{"compound": "Hf3NiSb7", "space_group": "Pnma", "system": "(100) surface, ending in Sb over Sb and Ni", "method": "r²SCAN", "E_surf [J m⁻²]": 0.82}
{"compound": "BaYAgS3", "space_group": "Cmcm", "method": "r²SCAN", "electric field gradient Vzz at Ag [×10²¹ V/m²]": -3.15, "(Vxx − Vyy)/Vzz at the Ag site": 0.82, "electric field gradient Vzz at Ba [×10²¹ V/m²]": -1.05, "(Vxx − Vyy)/Vzz at the Ba site": 0.55, "magnitude of the Ba quadrupole coupling constant [MHz]": 6.00, "maximum barium nuclear quadrupole resonance (NQR) frequency [MHz]": 3.15}
{"compound": "Bi2O2Se(101)/Gd3BiO3(001)", "method": "r2SCAN+rVV10 with HSE06 band edges", "remark": "4f levels left out", "valence band discontinuity ΔEv (positive if higher in Bi2O2Se) [eV]": -2.23, "conduction band discontinuity ΔEc (positive if higher in Bi2O2Se) [eV]": -1.90}
{"compound": "Ca2Si3O8", "space_group": "C2/m", "method": "GGA-PBEsol", "me* [m0]": 0.48}
{"compound": "RuPt2Au", "space_group": "R-3m", "method": "r²SCAN", "dNN(Ru–Pt) [Å]": 2.69, "shortest Au–Au bond length [Å]": 2.78}
{"compound": "TlMgPuBr6", "space_group": "P-31c", "method": "r2SCAN+rVV10 shifted to the HSE06 gap", "absorption threshold for vertical transitions at α = 1 μm⁻¹ [eV]": 3.69, "calculated offset of the absorption onset above the band gap [eV]": 0.41, "absorption threshold for vertical transitions at α = 10 μm⁻¹ [eV]": 5.67, "optical absorption coefficient for vertical transitions at a wavelength of 589 nm [per μm]": 0.00, "ideal PCE at 0.5 μm absorber thickness (direct transitions only) [%]": 0.5}
{"compound": "Sr2Pt4Zn3Sn", "space_group": "P-4m2", "method": "r²SCAN", "electric field gradient Vzz at Sr [×10²¹ V/m²]": 1.57, "(Vxx − Vyy)/Vzz at the Sr site": 0.73, "magnitude of the Sr quadrupole coupling constant [MHz]": 11.6, "maximum strontium nuclear quadrupole resonance (NQR) frequency [MHz]": 1.85, "electric field gradient Vzz at Sn [×10²¹ V/m²]": -5.37, "(Vxx − Vyy)/Vzz at the Sn site": 0.00}
{"compound": "Sc4ZrAg", "space_group": "P4/mmm", "method": "MACE-MPA-0 (machine-learned potential)", "c44 [GPa]": 44.24, "νH": 0.259, "polycrystalline longitudinal elastic wave velocity vl [km s⁻¹]": 4.518, "transverse wave speed cT in a polycrystalline solid [km s⁻¹]": 2.578, "ΘD (elastic) [K]": 299.1}
{"compound": "Y2CuGa2", "space_group": "C2/m", "method": "r²SCAN", "hyperbolic spectral bandwidth Δ(ħω) [eV]": 0.00, "average interband ε₂ between 800 and 2500 nm": 35}
{"compound": "BSe", "system": "2D slab", "method": "N12-SX", "IP [eV]": 6.01}
{"compound": "KLuO2", "space_group": "P63/mmc", "system": "shear strain of +2.25% between the [1-100] and [11-20] directions", "method": "HSE", "mean nearest-neighbour distance [Å]": 2.376, "min. Lu–1NN distance [Å]": 2.249, "longest center-to-vertex distance in the Lu coordination polyhedron [Å]": 2.274}
{"compound": "Ca4AlTaO8", "space_group": "P21/c", "system": "interstitial Cu", "method": "r2SCAN, against HSE06's band edges", "donor CTL below the CB minimum [eV]": 1.07, "EA − EV [eV]": 4.18, "trap depth of the deepest defect level, relative to the nearest band edge [eV]": 1.45}